Simulation summary

We ran r2SCAN+rVV10 on InGdBa2Se5 [Cmc2_1] (300 K) and found that its median velocity of phonons carrying heat along the best-conducting direction is 1.3 km/s and its median heat-carrier lifetime in the most thermally conductive direction is 11 ps. When Ni3Zr3Sb4 [I-43d] (300 K) is calculated with r²SCAN, the median v_g of heat-carrying phonons is 2.6 km/s. When PrPS [Pnma] (at 600 K) is calculated with r²SCAN, the median velocity of phonons carrying heat along the best-conducting direction is 2.0 km/s and the median heat-carrier lifetime in the most thermally conductive direction is 5.7 ps. When NbScO4 [C2/m] (300 K) is calculated with r²SCAN, the median speed of the phonons responsible for heat conduction along the hardest heat-flow direction is 2.5 km/s and the median phonon scattering time for heat-carrying modes in the direction of poorest heat conduction is 9.9 ps. When Ta2MnS6 [C2/m] (600 K) is calculated with r2SCAN+rVV10, the median speed of the phonons responsible for heat conduction along the hardest heat-flow direction is 1.2 km/s and the median phonon scattering time for heat-carrying modes in the direction of poorest heat conduction is 38 ps. When AsP [R-3m] (600 K) is calculated with r2SCAN+rVV10, the median speed of the phonons responsible for heat conduction along the hardest heat-flow direction is 0.98 km/s and the median phonon scattering time for heat-carrying modes in the direction of poorest heat conduction is 32 ps. When TaCoTe2 [P3m1] (300 K) is calculated with r2SCAN+rVV10, the median speed of the phonons responsible for heat conduction along the hardest heat-flow direction is 1.4 km/s and the median phonon scattering time for heat-carrying modes in the direction of poorest heat conduction is 190 ps. When GeSb2Te4 [R3m] (300 K) is calculated with r2SCAN+rVV10, the median speed of the phonons responsible for heat conduction along the hardest heat-flow direction is 0.96 km/s and the median phonon scattering time for heat-carrying modes in the direction of poorest heat conduction is 37 ps.